Calculated properties

Crystal & Space group & Method & Remark & Result \\
\hline
amorphous Sn42Zn27Al25Ga6 oxide & - & r²SCAN+rVV10 & a learned potential made the glass & harmonic heat capacity (100 K) 0.183 J/(g K); harmonic heat capacity (150 K) 0.277 J/(g K); harmonic heat capacity (200 K) 0.353 J/(g K); harmonic heat capacity (250 K) 0.412 J/(g K); harmonic heat capacity (300 K) 0.456 J/(g K); harmonic heat capacity (400 K) 0.513 J/(g K) \\
Ba2SrS3 & Immm & r²SCAN+rVV10 & - & bulk modulus 49 GPa \\